Computed values

Calculations on HfRh₆Al₅ (Cmmm, orthorhombic) with DFT-r2SCAN yield a field gradient Vzz (Hf) of 1.11 ×10²¹ V/m², a field gradient's asymmetry (Hf) of 0.12, a quadrupole coupling size (Hf) of 90.1 MHz and a highest NQR line (Hf) of 19.3 MHz.

Calculations on the GaAs/Al₀.₃₇₅Ga₀.₆₂₅As₀.₇₅P₀.₂₅ interface grown on GaAs(001) with HSE06+SOC yield an electron barrier from the first layer into the second of 0.281 eV, a hole barrier from the first layer into the second of 0.293 eV, a computed first layer's gap of 1.304 eV and a computed second layer's gap of 1.878 eV.